- Li2NiOs3Si2 (space group P-4m2): r2SCAN net magnetic moment 0.00 μB per formula unit
- CuGaO2 (space group #156): PBEsol net magnetic moment 0.09 μB per formula unit
- UNi2Ge2 (space group I4/mmm): PBEsol+SOC net magnetic moment 0.00 μB per formula unit
- Li3MnBr2Cl3 (space group Pm): r2SCAN+U (remark: the magnetic order is undecided) net magnetic moment 5.00 μB per formula unit